{"compound": "Si-B-Ti-O glass (cation ratio Si:B:Ti = 56:33:11)", "method": "r²SCAN", "remark": "a learned potential made the glass", "static dielectric constant": 4.162}
{"compound": "Mg6Se5S", "space_group": "C2/m", "method": "r²SCAN", "average volume per atom [Å3/atom]": 19.9}
{"compound": "WNi6Al", "space_group": "P4/mmm", "method": "r²SCAN", "average Bader volume per W atom [Å3]": 13.2, "average Bader volume per Ni atom [Å3]": 12.0, "average Bader volume per Al atom [Å3]": 5.5}
{"compound": "Mn2Ge", "space_group": "P63/mmc", "system": "silicon substitutional on germanium (Si_Ge), 1 out of 12", "method": "PBEsol+DMFT", "largest local d moment surviving at long times in the paramagnet [μ_B]": 2.623, "largest instantaneous d-shell magnetic moment [μ_B]": 3.007}
{"compound": "Rh2O3(II)-type aluminum oxide", "system": "T = 300 K", "method": "r²SCAN", "single-grain lattice thermal conductivity κl (a axis, 100 nm grain) [W/m-K]": 13, "phonon thermal conductivity in the b direction inside one 100 nm grain [W/m-K]": 16, "c-axis κph within one 100 nm crystallite [W/m-K]": 14}
{"compound": "Mn4Ni2GeSi", "space_group": "P-4m2", "method": "r²SCAN", "saturation magnetic polarisation Js [T]": 0.074, "spin polarisation P(EF) [%]": -19}
{"compound": "K2WOCl5", "space_group": "I4mm", "method": "r²SCAN+U+rVV10", "band-gap shift per unit pressure [meV/GPa]": -38.5, "calculated volume deformation potential of the band gap aV [eV]": 0.72, "calculated derivative of the smallest direct gap with respect to ln V [eV]": 0.72, "volume scaling exponent of the magnetic moment": 0.09, "bulk modulus (K) [GPa]": 18.7}
{"compound": "Ca4Pd2Ga3", "space_group": "C2/m", "method": "r²SCAN", "real part of the relative permittivity at 633 nm": -9.9, "optical dielectric constant (imaginary part, 633 nm)": 14}
{"compound": "PuSbO4(OH)2", "space_group": "P-1", "method": "r²SCAN", "Pu local moment [μ_B]": 2.76}
{"compound": "TiAl3 (titanium trialuminide)", "space_group": "I4/mmm", "system": "dilute limit of Cu doping", "method": "r²SCAN", "remark": "it replaces Al; with a chemical potential of -0.34 eV for the replaced atom", "solution energy relative to the elemental solute [eV]": -0.23}
{"compound": "Ti2Fe2Ir2GaAl", "space_group": "P-4m2", "method": "r²SCAN", "occupation n_3d per Ti atom": 2.9, "centre of gravity of the occupied Ti 3d states with respect to the top of the valence band [eV]": -2.91, "occupation n_3d per Fe atom": 7.0, "centre of gravity of the occupied Fe 3d states with respect to the top of the valence band [eV]": -1.66, "occupation n_5d per Ir atom": 8.0, "centre of gravity of the occupied Ir 5d states with respect to the top of the valence band [eV]": -3.88}
{"compound": "TmZnAl", "space_group": "P63/mmc", "method": "r²SCAN", "interband part of Im ε(ω) at a photon energy of 0.5 eV": 31, "interband part of Im ε(ω) at a photon energy of 0.75 eV": 14, "interband part of Im ε(ω) at a photon energy of 1 eV": 13, "interband part of Im ε(ω) at a photon energy of 1.25 eV": 27, "interband part of Im ε(ω) at a photon energy of 1.5 eV": 24, "interband part of Im ε(ω) at a photon energy of 2 eV": 11}